First-principles data

DFT-r2SCAN gives ZrTi$_{2}$Ni$_{4}$Sb$_{4}$ (#121) an elastic constant (C11) of 218 GPa, an elastic constant (C12) of 78.4 GPa, an elastic constant (C13) of 76.6 GPa, an elastic constant (C33) of 201 GPa, an elastic constant (C44) of 66.0 GPa and an elastic constant (C66) of 72.6 GPa.
DFT-r2SCAN gives Y$_{3}$Ni$_{4}$Zn$_{2}$ (#12) a nearest neighbours (Ni–Zn) of 2.42 Å and a nearest neighbours (Y–Ni) of 2.74 Å.
dielectric-dependent PBE0 predicts that a Si channel with an a-Ti$_{0.6}$Al$_{0.4}$O$_{1.1}$N$_{0.47}$ dielectric (remark: a learned potential made the glass; this method failed its lab check) has a calculated insulator gap of 3.611 eV.
DFT-r2SCAN gives EuCu2Ge2 (I4/mmm) a rms displacement along one axis at 0 K (Eu) of 0.035 Å, a rms displacement along one axis at 0 K (Cu) of 0.048 Å and a rms displacement along one axis at 0 K (Ge) of 0.042 Å.